Simulation summary

When Ba2NdTi3H3O6 (No. 194) is calculated with r²SCAN, the volume of the unit cell (30 atoms) is 381.6 Å³. We ran r2SCAN+D4 on C2H5OCl (No. 4) and found that its cell volume is 200.7 Å³ and its number of atoms in the cell is 18.